DFT results

## tetragonal CuZnGa₄ (No. 123)
DFT-r2SCAN results
√⟨v_F²⟩: 10.78 10⁵ m/s
plasma frequency ωp along a: 8.33 eV
ωp,b: 8.33 eV
intraband plasma frequency for c-axis polarisation: 4.68 eV